Computed values

1. Cd3Zn4Te7 (Cm): DFT (PBEsol) cell volume 851.9 Å³, number of formula units Z 2, volume per atom 30.42 Å³